Calculated properties

LaIr in P63/mmc, (10-10) surface, 7.7 Å film; DFT-r2SCAN; γ_surf 1.0 J/m²
Al1 B1 N2 in No. 31, (001) biaxial strain, ε = -0.5%; DFT-r2SCAN (remark: without LO-TO splitting); highest phonon wavenumber at q = 0 (without LO–TO splitting) 1010 cm-1